- zinc-blende HgTe, temperature: 300: Boltzmann equation in PBEsol mean width of the phonons, as a share of their frequency, at 300 K by the Boltzmann equation in PBEsol 3.90 %, share of the lattice thermal conductivity that is tunnelling between modes at 300 K by the Boltzmann equation in PBEsol 3.00 %